First-principles data

At the r²SCAN+rVV10 with HSE06 band edges level, Zr on the In site in wurtzite InAs (space group No. 186) (in the growth that favours it most) shows a formation energy with Fermi level at valence band top (charge +1) of 1.18 eV and a formation energy with Fermi level at valence band top (charge 0) of 1.64 eV.
At the r²SCAN with HSE06 band edges level, O vacancy in MgHf2O5 (space group Cmcm) (site 8f at 0 0.05 0.11, in the growth that favours it most) (remark: further charges may be stable) shows a formation energy with Fermi level at valence band top (charge +2) of -6.60 eV, a formation energy with Fermi level at valence band top (charge +1) of -3.04 eV, a formation energy with Fermi level at valence band top (charge 0) of 1.29 eV, a formation energy with Fermi level at valence band top (charge -1) of 7.12 eV and a formation energy with Fermi level at valence band top (charge -2) of 13.18 eV.
According to r²SCAN with HSE06 band edges, Ba on K's site in KCuZrSe3 (space group Cmcm) (in the growth that favours it most) has a formation energy with Fermi level at valence band top (charge +1) of -0.48 eV and a formation energy with Fermi level at valence band top (charge 0) of 0.53 eV.
At the r²SCAN with HSE06 band edges level, Sr on Ag's site in SrAgSF (space group P4/nmm) (in the growth that favours it most) (remark: further charges may be stable; The perfect crystal gains by a distortion that a defect or a carrier set off in another calculation, so it is probably unstable at 0 K, and these numbers are for the undistorted form) shows a formation energy with Fermi level at valence band top (charge +1) of 1.16 eV.
According to r²SCAN with HSE06 band edges, O vacancy in alpha-quartz SiO2 (space group P3221) (in the growth that favours it most) (remark: further charges may be stable) has a formation energy with Fermi level at valence band top (charge +2) of -3.76 eV, a formation energy with Fermi level at valence band top (charge +1) of -0.67 eV and a formation energy with Fermi level at valence band top (charge 0) of 1.08 eV.
According to r²SCAN with HSE06 band edges, Zr on the Lu site in Lu2Ge2O7 (space group No. 2) (site 2i at 0.24 0.84 0.84, in the growth that favours it most) (remark: further charges may be stable) has a formation energy with Fermi level at valence band top (charge +1) of -2.72 eV.
At the r²SCAN with HSE06 band edges level, Mg on the La site in BaLa2ZnS5 (space group No. 140) (in the growth that favours it most) shows a formation energy with Fermi level at valence band top (charge +3) of 0.93 eV, a formation energy with Fermi level at valence band top (charge +1) of 0.83 eV and a formation energy with Fermi level at valence band top (charge -1) of 2.02 eV.
According to r²SCAN with HSE06 band edges, Mn on the Ga site in ordered In1.5Ga0.5O3 (space group No. 148) (site 3a at 0 0 0, in the growth that favours it most) (remark: further charges may be stable) has a formation energy with Fermi level at valence band top (charge +1) of -2.75 eV.
According to r²SCAN+rVV10 with HSE06 band edges, a Mo monovacancy in ordered W0.5Mo0.5S2 (space group No. 38) (in the growth that favours it most) (remark: further charges may be stable) has a formation energy with Fermi level at valence band top (charge -4) of 8.64 eV.
At the r²SCAN+rVV10 with HSE06 band edges level, a S monovacancy in In2SeS2 (space group No. 164) (in the growth that favours it most) (remark: further charges may be stable; By its imaginary polar vibration the perfect crystal would distort at 0 K, and these numbers are for the undistorted form) shows a formation energy with Fermi level at valence band top (charge +2) of -2.02 eV, a formation energy with Fermi level at valence band top (charge +1) of -0.97 eV and a formation energy with Fermi level at valence band top (charge 0) of 0.08 eV.
According to r²SCAN with HSE06 band edges, a Na monovacancy in NaCuZrS3 (space group No. 63) (in the growth that favours it most) has a formation energy with Fermi level at valence band top (charge 0) of 0.75 eV and a formation energy with Fermi level at valence band top (charge -1) of 0.76 eV.
According to r²SCAN with HSE06 band edges, Zn vacancy in YZnPO (space group R-3m) (in the growth that favours it most) has a formation energy with Fermi level at valence band top (charge 0) of 2.14 eV, a formation energy with Fermi level at valence band top (charge -1) of 2.16 eV and a formation energy with Fermi level at valence band top (charge -2) of 2.25 eV.
At the r²SCAN+rVV10 with HSE06 band edges level, antisite Se on the Bi sublattice in LaBi3Se6 (space group No. 11) (site 2e at 0.97 0.25 0.69, in the growth that favours it most) (remark: further charges may be stable) shows a formation energy with Fermi level at valence band top (charge +1) of 1.63 eV, a formation energy with Fermi level at valence band top (charge 0) of 2.37 eV and a formation energy with Fermi level at valence band top (charge -1) of 3.10 eV.
At the r²SCAN+rVV10 with HSE06 band edges level, Eu on Ca's site in rock-salt CaSe (space group Fm-3m) (in the growth that favours it most) shows a formation energy with Fermi level at valence band top (charge +1) of -0.80 eV and a formation energy with Fermi level at valence band top (charge 0) of 0.08 eV.
At the r²SCAN+rVV10 with HSE06 band edges level, a Ca monovacancy in ordered Sr0.5Ca0.5Se (space group No. 129) (in the growth that favours it most) shows a formation energy with Fermi level at valence band top (charge -2) of 3.95 eV.
At the r²SCAN with HSE06 band edges level, Si on the P site in LiBeP (space group No. 129) (in the growth that favours it most) shows a formation energy with Fermi level at valence band top (charge +1) of 1.31 eV, a formation energy with Fermi level at valence band top (charge 0) of 1.45 eV and a formation energy with Fermi level at valence band top (charge -1) of 1.80 eV.